formula & space group & method & result \\
\hline
Mo2Ru5 & R-3m & r2SCAN & volume of the conventional unit cell (hexagonal axes) 297.4 Å³; number of atoms in the cell 21 \\
Zr4PdAg & P4/mmm & SevenNet-l3i5 (machine-learned potential) & volume of the conventional unit cell 125.9 Å³; number of atoms in the cell 6 \\